Calculated properties

1. Pt8Ag14F (R-3m): r2SCAN meta-GGA enthalpy of formation -0.16 eV/atom
2. NdRu2B2 (Fddd): r2SCAN meta-GGA enthalpy of formation -0.59 eV/atom
3. ThCuPO (P4/nmm): r2SCAN meta-GGA enthalpy of formation -2.18 eV/atom
4. Co1 Fe4 Ir1 Si2 (P-4m2, no. 115): PET-OMat-S (machine-learned potential) enthalpy of formation -0.35 eV/atom
5. Ba3 La2 Te10 (I4/mmm, no. 139): rev-vdW-DF2 enthalpy of formation -1.27 eV/atom
6. Mn2 Si1 Y1 (R3m, no. 160): r2SCAN meta-GGA enthalpy of formation -0.40 eV/atom
7. IrF2I2 (Cmmm): rVV10 (remark: doubtful: it relaxed to a cell whose proportions differ from the given one's by over 8%) enthalpy of formation -1.14 eV/atom
8. Eu3 O5 Ti2 (Immm, no. 71): r2SCAN+U enthalpy of formation -2.95 eV/atom
9. I1 Sb1 Se1 (Pnma, no. 62): r2SCANh enthalpy of formation -0.36 eV/atom; vs measured: formation enthalpy -22.3 kcal/mol, or -0.322 eV/atom (vapour pressure measurement)
10. Bi1 Nb1 O4 (I4_1/amd, no. 141): MS0 enthalpy of formation -2.15 eV/atom
11. La5Ni5Cu2 (C2/m): r2SCAN meta-GGA enthalpy of formation -0.20 eV/atom
12. Fe4B3 (Pnma): r2SCAN meta-GGA enthalpy of formation -0.24 eV/atom
13. Ba1 S5 Th2 (P2_1/c, no. 14): r2SCAN+rVV10 enthalpy of formation -2.42 eV/atom
14. Br1 Cl1 Cu1 Li4 N1 (Imm2, no. 44): r2SCAN meta-GGA enthalpy of formation -1.14 eV/atom
15. As3 Ga3 In1 N1 (Cm, no. 8): HSE06 hybrid DFT enthalpy of formation -0.19 eV/atom
16. La3Bi2ThHO3 (Pmm2): HSE06 hybrid DFT enthalpy of formation -2.39 eV/atom
17. Al1 Mo1 N2 Ti2 (Imm2, no. 44): r2SCAN meta-GGA enthalpy of formation -0.91 eV/atom
18. O6 Se2 Sn1 (Pa-3, no. 205): r2SCAN meta-GGA enthalpy of formation -1.14 eV/atom
19. B2 Fe1 Rh1 Sr1 (I-4m2, no. 119): DFT-LDA (remark: doubtful: it includes the strain energy of another functional's geometry) enthalpy of formation -0.36 eV/atom
20. C1 Pb1 Zr2 (P6_3/mmc, no. 194): vdW-DF (remark: doubtful: it includes the strain energy of another functional's geometry) enthalpy of formation -0.70 eV/atom
21. Mo3 N4 Ta3 (Cm, no. 8): r2SCAN meta-GGA enthalpy of formation -0.87 eV/atom
22. CoPd6Cu3 (P21/m): r2SCAN meta-GGA enthalpy of formation -0.05 eV/atom
23. Zr2InC MAX phase: optB88-vdW enthalpy of formation -0.76 eV/atom
24. HfMnGe (P-62m): vdW-DF-cx (remark: doubtful: it includes the strain energy of another functional's geometry) enthalpy of formation -0.51 eV/atom